Simulation summary

When O4 Os1 V1 (space group I41md, no. 109) is calculated with r²SCAN+U, the ΔE_f is -1.83 eV per atom.
When ScTa3Nb4 (space group P4/mmm) is calculated with PET-OMat-S (machine-learned potential), the lowest optical phonon frequency at Γ (imaginary shown as negative) is 73.37 1/cm.